## orthorhombic B₄S₇Sn (Pmn2₁), absolute temperature 600 K
r2SCAN meta-GGA results
third-order anharmonic force in classically sampled thermal configurations as a percent of the harmonic force: 18
percentage contribution of four-phonon processes to the scattering of heat-carrying phonons: 14
tunnelling contribution as a percentage of thermal conductivity: 19

## Ruddlesden-Popper F₇K₃Zn₂, absolute temperature 300 K
r2SCAN meta-GGA results
third-order anharmonic force in classically sampled thermal configurations as a percent of the harmonic force: 25
percentage contribution of four-phonon processes to the scattering of heat-carrying phonons: 21
tunnelling contribution as a percentage of thermal conductivity: 23

## trigonal BaBi₂O₆ (P3̄1m), absolute temperature 600 K
r2SCAN meta-GGA results
third-order anharmonic force in classically sampled thermal configurations as a percent of the harmonic force: 22
percentage contribution of four-phonon processes to the scattering of heat-carrying phonons: 12
tunnelling contribution as a percentage of thermal conductivity: 11

## CoMn(PO4)2 (P21/m), at 300 K
r2SCAN+U results
third-order anharmonic force in classically sampled thermal configurations as a percent of the harmonic force: 14
percentage contribution of four-phonon processes to the scattering of heat-carrying phonons: 6
tunnelling contribution as a percentage of thermal conductivity: 6